DFT results

Q: What does EAM (force field) give for MgNi4Pt4 [I4/mmm, no. 139]?
A: The unit cell volume (18 atoms) is 245.2 Å³ and the volume per atom is 13.62 Å³.